DFT results

formula, space group, system, method, remark, result
Mn₂AcSr₃O₈, Amm2, absolute temperature 300 K, r²SCAN+U, -, frequency ω at which the normalized cumulative κL of 100 nm grains reaches 50% 76 cm^-1; frequency ω at which the normalized cumulative κL of 100 nm grains reaches 90% 423 cm^-1
RbKZnO2, I4mm, -, DFT (r2SCAN), -, mean clamped-ion dielectric constant 2.766; long-wavelength index of refraction (isotropic average) 1.663; optical anisotropy Δn (ne − no) 0.111
NdMoO4Br, P-1, "O vacancy, site 2i at 0.18 0.51 0.46", r²SCAN with HSE06 band edges, 4f levels left out, (2+/1+) level relative to the valence band maximum 1.47 eV; (1+/0) level relative to the valence band maximum 2.46 eV; (0/1−) level relative to the valence band maximum 2.85 eV; (0/1−) level's depth below the conduction band minimum 0.22 eV
Ta₄CN, C2/m, -, DFT (r2SCAN), -, "plasma frequency 5.53 eV; √⟨v_F²⟩ 6.54 ×10⁵ m/s; ρ0λ product 11.4 ×10⁻¹⁶ Ω m²; ħω_p,min 5.21 eV; Drude plasma energy (maximum over directions) 5.95 eV; ρλ product along the best axis 10.2 ×10⁻¹⁶ Ω m²"
Pt₈WNb₃, Immm, -, DFT (r2SCAN), -, crystallographic density Dx 17.45 g/cc; mean nearest-neighbor separation 2.738 Å; unit-cell parameter a 4.793 Å; cell parameter along the b axis 8.370 Å; cell length c 9.597 Å; mean W-site bond distance (CN = 10) 2.755 Å
Co₃Y₅, I4/mcm, -, DFT (r2SCAN), -, density of states at the Fermi level 0.63 per eV per atom
ReZnSr₂O₆, I4/m, -, DFT (r2SCAN), -, calculated band gap Eg of the nonmetallic spin channel 2.76 eV
Pd₄La₂SrGe₄, Immm, -, DFT (r2SCAN), -, reflectance (λ = 450 nm) 35 %; reflectance (λ = 550 nm) 40 %; reflectance (λ = 633 nm) 49 %; reflectance (λ = 650 nm) 49 %